DFT results

r2SCAN+rVV10 predicts that Zr₂SSe₂Te in P3m1, trigonal has an energy of formation of -1.51 eV per atom. DFT-r2SCAN predicts that Sc₂MnAuC in P4/mmm, tetragonal has an energy of formation of -0.69 eV per atom. DFT-r2SCAN gives NiCu2Zn3 in P-3m1 an energy of formation of -0.15 eV per atom. DFT-r2SCAN predicts that BaPd2Ga in P63/mmc has an energy of formation of -0.71 eV per atom. r2SCAN+rVV10 gives Hf₄Fe₂Bi₅ in P2/m, monoclinic an energy of formation of -0.08 eV per atom. DFT-r2SCAN gives K₃Al₂H₉ in P6₃/mmc, hexagonal an energy of formation of -0.30 eV per atom. DFT-r2SCAN gives WFe in Cmmm, orthorhombic an energy of formation of 0.20 eV per atom. DFT-r2SCAN gives La₂IrAu₃Ge₄ in P4mm, tetragonal an energy of formation of -0.74 eV per atom.